Task: estimate the PBEsol+DMFT result for Mg<sub>2</sub>VTaN<sub>4</sub> [P2/m].
Answer: electronic specific heat coefficient 44.296 mJ/(mol K²)

Task: estimate the PBEsol+DMFT result for Co<sub>3</sub>MoN<sub>4</sub> [Pmn2<sub>1</sub>].
Answer: electronic specific heat coefficient 15.496 mJ/(mol K²)